Calculated properties

Within r²SCAN with HSE06 band edges, the point defect O(i) in Be1 Na2 O4 Si1 (P2_1/c) is found to have a number of singly occupied orbitals in the +1 charge state of 1, a number of singly occupied orbitals in the 0 charge state of 0.00, a number of singly occupied orbitals in the -1 charge state of 1 and a number of singly occupied orbitals in the -2 charge state of 0.00.
Within DFT-r2SCAN, Au1 Fe5 Pd6 (Immm) is found to have a Fe-3d N(EF) per eV per Fe atom of 0.73, a Pd-4d N(EF) per eV per Pd atom of 0.21 and an Au-5d N(EF) per eV per Au atom of 0.14.
N1 Nb1 Zr1 (P4/nmm) (spin-orbit: if heavy) was studied in r²SCAN with the coupling to phonons, where its Sommerfeld coefficient γ (r2SCAN, SOC-corrected where applicable) equals 8.26 mJ/(mol K²).
Within DFT-r2SCAN, Al3 C3 Cr2 Mo4 (C2/c) is found to have an electric field gradient (EFG) Vzz at chromium nuclei of 1.25 ×10²¹ V/m², a chromium electric field gradient (EFG) asymmetry parameter of 0.68, a magnitude of CQ(Cr) of 4.53 MHz and a highest pure quadrupole resonance frequency of chromium of 2.43 MHz.
Within r²SCAN shifted to the HSE06 gap, O12 Sc1 Y7 (C2/c) is found to have a refractive index n (λ → ∞) of 1.90, an ε_inf of 3.62, an index of refraction n for 589 nm light of 1.93, a birefringence Δn at long wavelengths of 0.002, a birefringence at a wavelength of 589 nm of 0.003 and an Abbe value of 43.
Be1 S4 Te1 Zn4 (R3m) (under uniaxial strain of -2.4% in the [11-20] direction) was studied in PET-MAD-S 1.6 (machine-learned potential), where its strain energy Es equals 3.245 meV atom⁻¹ and its tension-positive uniaxial stress equals -2.132 GPa.
ferric oxide (Fe2O3) (P-1) was studied in r²SCAN+U, where its bulk modulus K equals 172 GPa. In the lab, Fe2O3 (hematite, R-3c) shows a bulk modulus of 207 GPa (298 K, adiabatic, polycrystalline average).
As2 Ga3 P1 (P3m1) (+1.5% uniaxial deformation along [0001], cell otherwise fixed) was studied in DFT-r2SCAN, where its strain energy Es equals 2.246 meV atom⁻¹ and its tension-positive uniaxial stress equals 2.394 GPa.